r2SCAN+D3(BJ)-ATM gives RuCuGaAl (F-43m) a formation energy from the elements of -0.31 eV/atom.